Computed values

* InLaLiN4Nb (space group I-4, no. 82): DFT-r2SCAN magnetic moment per formula unit 0.00 μB